With r²SCAN+U, we obtain for 3R-RhCuO<sub>2</sub> (temperature: 300) a lattice thermal conductivity along the most conductive direction at 300 K (BTE, r2SCAN+U) of 74.66 W/m-K, a directionally averaged isotopically pure lattice thermal conductivity κ<sub>lat</sub> at 300 K from the Boltzmann transport equation with r²SCAN+U of 73.94 W/m-K, a relative weight of four-phonon processes in the scattering of heat-conducting phonons at 300 K (r2SCAN+U Boltzmann transport) of 21.9 %, a MFP above which phonons contribute half of κ<sub>L</sub> at 300 K from the Boltzmann transport equation with r²SCAN+U of 78.9 nm, a BTE-calculated LTC along the a axis at 300 K using r2SCAN+U of 74.66 W/m-K and a r2SCAN+U phonon thermal conductivity in the b direction at 300 K from the Boltzmann transport equation of 74.66 W/m-K.
With r²SCAN+U, we obtain for cubic NiMg<sub>3</sub>O<sub>4</sub> (Pm-3m) (temperature: 300, grain: 20) (remark: without scattering by spins) a lattice thermal conductivity along the most conductive direction at 300 K (BTE, r2SCAN+U) of 39.01 W/m-K, a directionally averaged isotopically pure lattice thermal conductivity κ<sub>lat</sub> at 300 K from the Boltzmann transport equation with r²SCAN+U of 41.12 W/m-K, a BTE-calculated LTC along the a axis at 300 K using r2SCAN+U of 39.01 W/m-K, a r2SCAN+U phonon thermal conductivity in the b direction at 300 K from the Boltzmann transport equation of 39.01 W/m-K and a c-axis lattice thermal conductivity at 300 K from the Boltzmann transport equation with r2SCAN+U of 39.01 W/m-K.